| Compound | Symmetry | Method | Remark | Result |
|---|---|---|---|---|
| Ti<sub>2</sub>O<sub>3</sub>(C<sub>2</sub>O<sub>4</sub>) | P2/m | r2SCAN+rVV10 | - | total magnetic moment per formula unit 0.00 μB |
| K<sub>2</sub>O | P-62m | HSE06+D3 | - | total magnetic moment 0.00 μB/formula unit |
| CuNi<sub>5</sub>O<sub>8</sub> | R-3m | PBE+U | another spin order may be lower | total magnetic moment per formula unit 0.73 μB |
| TaVRu<sub>2</sub> | P4/mmm | PBE | - | magnetic moment 0.00 μB per formula unit |
| Rb<sub>2</sub>Sn<sub>2</sub>O<sub>3</sub> | R-3m | r2SCAN+rVV10 | - | magnetic moment 0.00 μB/formula unit |
| V2Ru5GaB2 | P4/mbm | r2SCAN | - | net magnetic moment per formula unit 0.00 μB |
| GdZnAlTe4 | Pnma | r2SCAN+rVV10 | the magnetic order is undecided | magnetic moment 0.00 μB/formula unit |
| Ru<sub>2</sub>CoSn | Fm-3m | PBEsol | - | net magnetic moment per formula unit 2.79 μB |
| ZrCoNi6 | P4/mmm | LDA | another spin order may be lower | total spin moment 3.21 μB per formula unit |
| CuCdAlS<sub>3</sub> | Cm | r2SCAN | - | net magnetic moment 0.00 μB/formula unit |
| Ag<sub>2</sub>ZnGeTeS<sub>3</sub> | Cm | r2SCAN | - | total magnetic moment 0.00 μB/formula unit |
| Hf₂AgN | #194 | r2SCAN | - | magnetic moment per formula unit 0.00 μB |